PBEsol, harmonic gives cubic LuYH3 (Fd-3m, #227) an upper bound over lower bound of the lowest phononic bandgap from DFT-PBEsol (taken as 1 without a gap) of 4.92, a PBEsol zero-point energy of 125.6 meV per atom, a vibrational entropy at 298 K (PBEsol) of 86.0 J/(mol K) and a harmonic lattice specific heat at 298 K computed with the PBEsol functional of 61.0 J/(mol K).
PBEsol, harmonic predicts that ThPtSi (P-6m2) (at: A) has an upper bound over lower bound of the lowest phononic bandgap from DFT-PBEsol (taken as 1 without a gap) of 1.07, a PBEsol zero-point energy of 27.2 meV per atom, a vibrational entropy at 298 K (PBEsol) of 120.6 J/(mol K), a harmonic lattice specific heat at 298 K computed with the PBEsol functional of 70.5 J/(mol K) and a PBEsol frequency of the softest phonon mode at A (negative when imaginary) of 56 cm-1.
PBEsol, harmonic predicts that cubic PaB12 (Fm-3m, #225) has an upper bound over lower bound of the lowest phononic bandgap from DFT-PBEsol (taken as 1 without a gap) of 1.73, a PBEsol zero-point energy of 115.3 meV per atom, a vibrational entropy at 298 K (PBEsol) of 110 J/(mol K) and a harmonic lattice specific heat at 298 K computed with the PBEsol functional of 168 J/(mol K).
PBEsol, harmonic gives tetragonal Mg3BeSe4 (I-42m, #121) an upper bound over lower bound of the lowest phononic bandgap from DFT-PBEsol (taken as 1 without a gap) of 1.32, a PBEsol zero-point energy of 40.0 meV per atom and a vibrational entropy at 298 K (PBEsol) of 244.0 J/(mol K).